* Be2 Cu1 Sc1 Te4 (space group Aem2): SevenNet-0+D3(BJ) (machine-learned potential) unit-cell volume 817.5 Å³, number of atoms in the cell 32, volume per atom 25.55 Å³
* Ag2 S3 Zr1 (space group P31m): HSEsol conventional cell volume 251.2 Å³, number of atoms in the cell 12